Computed values

r²SCAN gives LiNaBr₂ [Pmn2₁, #31] a net magnetic moment per f.u. of 0.00 Bohr magnetons.

r²SCAN predicts that Pb₂FeLiO₆ [R3, #146] (remark: doubtful: the run may have ended in a false, metastable or unconverged electronic or spin state; another spin order may be lower) has a total magnetic moment of 1.20 μB/formula unit.

r2SCAN+U predicts that CaZnMn(AsO₄)₂(OH)·H₂O [P1, #1] has a net moment per formula unit of 0.00 μB.

r²SCAN predicts that BeWB [Pnma, #62] has a total magnetic moment per formula unit of 0.00 μB.

r²SCAN gives BiV₂Sr₄O₉ [Cm, #8] (remark: another spin order may be lower) a magnetic moment of 2.51 μB/formula unit.

vdW-DF3-opt2 gives GaO₂H₂F [C2, #5] a total spin moment of 0.00 μB per formula unit.

r²SCAN predicts that Cu₂NaGeTe₄ [I4̄2m, #121] has a net magnetic moment per f.u. of 0.00 Bohr magnetons.

r²SCAN predicts that Rh₂MgH₅ [P4/mmm, #123] has a total magnetic moment per formula unit of 0.00 μB.

AM05 predicts that AuCoBa₂N₂ [Pmmm, #47] has a total magnetic moment per formula unit of 0.00 μB.

r2SCAN+rVV10 gives MgSO₄ [R3̄, #148] a magnetic moment per formula unit of 0.00 μB.

r²SCAN predicts that Rh₅FeMg₄ [P4/mmm, #123] has a magnetic moment of 4.57 μB/formula unit.

PBEsol+SOC gives SmPd3B [Pm-3m] (remark: another spin order may be lower) a magnetic moment of 5.54 μB/formula unit.

PBE+U gives MnIrSr₃O₇ [I4mm, #107] (remark: another spin order may be lower) a net magnetic moment of 3.78 μB per formula unit.

r2SCAN+U+rVV10 predicts that C2H14Mn2N2O10P2 [P1] has a net magnetic moment per f.u. of 0.00 Bohr magnetons.

r²SCAN predicts that TlVO₅Te [Pna2₁, #33] has a magnetic moment of 0.00 μB/formula unit.

r2SCAN+rVV10 predicts that Mo₂W₂CrO₁₅ [P1̄, #2] has a magnetic moment of 0.00 μB/formula unit.

r²SCAN predicts that Fe₄N [Pm3̄m, #221] has a total moment μ_tot of 10.58 μB per formula unit.

GGA-PBEsol predicts that VTeF2 [P4/mmm] (remark: not the ground state) has a magnetic moment per formula unit of 1.14 μB.

r2SCAN+rVV10 gives CsNaBa2I4 [P21/c] a net magnetic moment per f.u. of 0.00 Bohr magnetons.

r²SCAN predicts that NbV3Co4Si4 [P-43m] has a magnetic moment per formula unit of 0.00 μB.

r²SCAN predicts that Be₂NdBN₃H [P6̄2c, #190] (remark: 4f moments left out) has a total magnetic moment per formula unit of 0.00 μB.

r²SCAN gives Al₉Mn₈Si₇ [P4mm, #99] (remark: the magnetic order is undecided) a total spin moment of 2.34 μB per formula unit.

GGA-PBE gives BaNbMnAs2 [I-4m2] (remark: another spin order may be lower) a net moment per formula unit of 2.13 μB.

GGA-PBEsol predicts that VTaCoSi2 [I-4m2] (remark: another spin order may be lower) has a total spin moment of 2.64 μB/formula unit.